r²SCAN predicts that ScMgCu4Zn2 (space group P4/mmm) has a formation energy of -0.16 eV per atom.
r2SCAN+rVV10 predicts that Na3LiAt4 (space group Cmmm) has a hole mass (along c) of 1.3 m_e, a hole mass (along b) of 1.4 m_e and a hole mass (along a) of 1.6 m_e.
r2SCAN+rVV10 predicts that BaPaBeAs3 (space group P21/m) has a field gradient Vzz (Ba) of -3.27 ×10²¹ V/m², a field gradient's asymmetry (Ba) of 0.16, a quadrupole coupling size (Ba) of 18.7 MHz, a highest NQR line (Ba) of 9.37 MHz, a field gradient Vzz (Be) of -0.126 ×10²¹ V/m² and a field gradient's asymmetry (Be) of 0.29.
r²SCAN gives SrPd8Cu4 (space group I4/mmm) a reflectance (450 nm) of 51 %, a reflectance (550 nm) of 54 %, a reflectance (633 nm) of 56 % and a reflectance (650 nm) of 57 %.
LDA gives TaPd2Al (space group P4/mmm) (remark: without LO-TO splitting) a highest zone-center phonon frequency of 308 cm⁻¹.
r²SCAN predicts that Sc4SnBiN (space group Cmcm) has a site moments (Sn) of -0.05 μB, a site moments (Bi) of -0.04 μB and a site moments (N) of -0.05 μB.
r2SCAN+U gives Mg3CoO4 (space group Cmmm) (T/K = 600) a cubic forces at classical thermal displacements percent of harmonic of 19, a four phonon percent of heat carrying phonons scattering of 14 and a tunnelling percent of conductivity of 7.
r²SCAN gives Ni3CuSi6 (space group R-3m) a shear modulus of 77.4 GPa, a Young's modulus of 200 GPa, a Poisson ratio of 0.29, a density of 5.17 g/cm³, a hydrostatic bulk modulus of 158 GPa and a universal anisotropy index of 0.49.
r²SCAN predicts that PtIn3Ga (space group C2/m) has a states at the Fermi level per eV per atom of its element (Pt 5d) of 0.18, a states at the Fermi level per eV per atom of its element (In 5s) of 0.091, a states at the Fermi level per eV per atom of its element (In 5p) of 0.32, a states at the Fermi level per eV per atom of its element (Ga 4s) of 0.073 and a states at the Fermi level per eV per atom of its element (Ga 4p) of 0.23.
r2SCAN+U gives Ba2CeNpO6 (space group Fm-3m) a mean Bader basin volume (Ba) of 25.6 Å³, a mean Bader basin volume (Ce) of 15.1 Å³, a mean Bader basin volume (Np) of 15.8 Å³ and a mean Bader basin volume (O) of 15.6 Å³.
r²SCAN gives CsCuPTeSe2 (space group P21/c) a volume of 31.4 Å³ per atom.
BLYP gives Ba2GdNbO6 double perovskite (space group I4/m) a net magnetic moment of 0.70 μB per atom.
r²SCAN predicts that CsK2CoH6 (space group R-3) has a field gradient Vzz (H) of 1.15 ×10²¹ V/m², a field gradient's asymmetry (H) of 0.03, a quadrupole coupling size (H) of 0.079 MHz and a highest NQR line (H) of 0.060 MHz.
r2SCAN+rVV10 gives monolayer MoS2 on Rh(110) a unrelaxed work of separation of 1.99 J/m², a spacing of 2.12 Å and a work function of the contact of 4.48 eV.
r²SCAN predicts that Ca4Ni4Sn3 (space group Cmcm) has a states at the Fermi level of 0.49 per eV per atom.
r2SCAN+rVV10 predicts that MnGeTe4 (space group P2/m) has an exfoliation energy of 21.0 meV/Å², an exfoliation energy of 91 meV/atom, an exfoliation energy from a better stacking of 22.3 meV/Å², a layer states at Fermi level of 0.38 per eV per atom and a layer work function of 5.06 eV.
r2SCAN with HSE06 band edges gives Si incorporated on the As sublattice (Si_As) in VRuAs (space group F-43m) (at the chemical potential limit most favorable to the defect) a formation energy with Fermi level at valence band top (charge 0) of 1.80 eV and a formation energy with Fermi level at valence band top (charge -1) of 1.81 eV.
r2SCAN + spin-orbit coupling gives conduction electrons in AgScCr2O8·2H2O (space group P-1) a Seebeck coefficient at 600 K (doping 1e+18 per cm³) of -797 μV/K, a Seebeck coefficient at 600 K (doping 1e+19 per cm³) of -599 μV/K, a Seebeck coefficient at 600 K (doping 1e+20 per cm³) of -400 μV/K and a Seebeck coefficient at 600 K (doping 1e+21 per cm³) of -204 μV/K.
r²SCAN predicts that CePuO5 (space group C2/c) has a sizes of spin moments (with spin-orbit coupling, Pu) of 1.62 μB and a net spin moment (with spin-orbit coupling) of 1.86 μB per formula unit.
HSE06 gives NaLiPuCl5 (space group C2/c) a calculated least direct gap of 3.52 eV.
r²SCAN predicts that hexagonal InGaO3 (under biaxial strain of +0.8% in the (11-20) plane) has a calculated band gap of 2.10 eV. Experiment gives unstrained InGaO3 (β-Ga2O3 type, C2/m) a band gap of 3.3 eV (approximate).
r2SCAN and r2SCAN+rVV10 gives ordered Sr0.5Ca0.5S (space group P4/nmm) a highest polar longitudinal frequency of 344 cm-1.
RPA+ on r2SCAN's orbitals predicts that Sb_i diffusion in wurtzite GaN (-1 charge state) (remark: In r2SCAN a form with the displaced host atom further from the guest, or the host further rearranged, lies up to 0.3 eV below the lowest compact form; this method missed its lab check) has a migration barrier (within the (0 0 1) plane) of 2.00 eV.
GW (G₀W₀@r2SCAN) gives Li2Ti3Pd2AuIn3 (space group Imm2) (start: r²SCAN) a calculated band gap of 0.61 eV.
r²SCAN predicts that MgIn (space group Pmma) has a width of hyperbolic range of 0.00 eV and a mean interband ε2 from 800 to 2500 nm of 54.
r²SCAN predicts that Co5Rh (space group Cmmm) has a states at the Fermi level per eV per atom of its element (Co 3d) of 0.65 and a states at the Fermi level per eV per atom of its element (Rh 4d) of 0.65.
mBEEF predicts that Sr substituting for Y (12-fold site) in Y4CuIn (space group P21/m) (1 in 16) has a density of states within about 0.4 eV of the Fermi level of 0.912 states/eV per atom.
r²SCAN gives Sc2Pt2Zn3 (space group C2/m) a mean Bader charge (Sc) of 1.64 e, a mean Bader charge (Pt) of -1.67 e and a mean Bader charge (Zn) of 0.02 e.
r²SCAN gives Ti3Mo2Si3 (space group Amm2) a mean Bader charge (Ti) of 1.20 e, a mean Bader charge (Mo) of 0.10 e and a mean Bader charge (Si) of -1.26 e.
r²SCAN gives Sr2MgAg (space group Amm2) a formation energy of -0.14 eV per atom.
r²SCAN predicts that MnNiPtGa (space group F-43m) has a log moment slope with log volume of 0.53 and a hydrostatic bulk modulus of 174 GPa.
LAK predicts that Pt4Cu3Al (space group I4/mmm) (remark: doubtful: it includes the strain energy of another functional's geometry) has a formation energy of -0.48 eV per atom.